Calculated properties

Q: What does r2SCAN meta-GGA give for tetragonal TiSi3C4 [P-4m2, #115] (at 16 GPa)?
A: The lowest optical phonon at the zone centre (negative if imaginary) is 179.5 cm⁻¹ and the lattice thermal conductivity along the c axis at 300 K is 59.59 W/(m K).

Task: estimate the HSE03 result for rhombohedral rubidium sodium gold phosphide (RbNa4AuP2) [R-3m, #166].
Answer: lowest optical phonon at the zone centre (negative if imaginary) 43.50 cm⁻¹

Task: estimate the vdW-DF-cx result for tetragonal BaAu2ZnGa intermetallic [I-4m2, #119].
Answer: lowest optical phonon at the zone centre (negative if imaginary) 59.32 cm⁻¹

Q: What does GGA-PBEsol give for tetragonal ZrNbGe2Sb2 [P4mm, #99] (-3% biaxial strain in the (001) plane, other dimensions held)?
A: The lowest optical phonon at the zone centre (negative if imaginary) is 116.6 cm⁻¹.

Task: estimate the PET-MAD-S 1.6+D3(BJ) (machine-learned potential) result for rhombohedral SrGeF6 (strontium hexafluorogermanate) [R-3m, #166].
Answer: lowest optical phonon at the zone centre (negative if imaginary) -68.18 cm⁻¹

Q: What does GGA-PBEsol give for rhombohedral potassium lanthanum silver iodide (KLaAg2I6) [R3, #146]?
A: The lowest optical phonon at the zone centre (negative if imaginary) is 20.64 cm⁻¹, the mean electronic relative permittivity is 5.242, the long-wavelength refractive index (mean over directions) is 2.290 and the birefringence (extraordinary less ordinary index) is -0.005.

Q: What does GGA-PBEsol give for rhombohedral cesium sodium bismuth bromide (CsNa2BiBr6) [R3, #146] (+1.2% biaxial strain in the (0001) plane)?
A: The lowest optical phonon at the zone centre (negative if imaginary) is 29.42 cm⁻¹, the mean electronic relative permittivity is 3.452, the long-wavelength refractive index (mean over directions) is 1.858 and the birefringence (extraordinary less ordinary index) is -0.015.

Q: What does r²SCAN+D3(BJ) give for trigonal InGaSTe [P-3m1, #164]?
A: The lowest optical phonon at the zone centre (negative if imaginary) is 19.65 cm⁻¹.

Q: What does GAM give for hexagonal TiAuAl intermetallic [P-6m2, #187]?
A: The lowest optical phonon at the zone centre (negative if imaginary) is 61.23 cm⁻¹.

Task: estimate the PET-OMat-S+D3(BJ) (machine-learned potential) result for trigonal ordered In0.5Ga0.5Te [P3m1, #156] (+2.4% biaxial strain in the (0001) plane).
Answer: lowest optical phonon at the zone centre (negative if imaginary) 20.25 cm⁻¹

Q: What does DFT-LDA give for tetragonal zinc indium tin nitride (ZnIn2SnN4) [I-4, #82]?
A: The lowest optical phonon at the zone centre (negative if imaginary) is 128.9 cm⁻¹.

Q: What does GGA-PBEsol give for PbCdTe2 [Pmc21]?
A: The lowest optical phonon at the zone centre (negative if imaginary) is 12.00 cm⁻¹, the mean electronic relative permittivity is 9.694 and the long-wavelength refractive index (mean over directions) is 3.113.